Calculated properties

PET-OMat-S (machine-learned potential) gives Mn2PtPdNi2 (#123) a unit cell volume (6 atoms) of 80.77 Å³ and a volume per atom of 13.46 Å³. RPBE predicts that Cu2CoSnS4 (#121) has a unit cell volume of 328.2 Å³ and a number of formula units Z of 2. rev-vdW-DF2 predicts that MnN2S2 (#164) has a unit cell volume of 91.79 Å³ and a number of atoms in the cell of 5. rVV10 gives rock salt ThC (#225) a unit cell volume (8 atoms) of 157.6 Å³. r2SCAN predicts that TlCu(BF4)2 (#148) has a unit cell volume (hexagonal axes) of 486.0 Å³ and a number of formula units Z of 3. r2SCAN+SOC gives MgTl2SeSTe2 (P1) a unit cell volume of 227.6 Å³ and a number of formula units Z of 1. r2SCAN predicts that In6Se7 (#11) has a unit cell volume of 686.1 Å³ and a number of formula units Z of 2. LDA predicts that Cu4CdHgCl8 (#38) has a unit cell volume of 580.3 Å³, a number of atoms in the cell of 28 and a volume per atom of 20.73 Å³.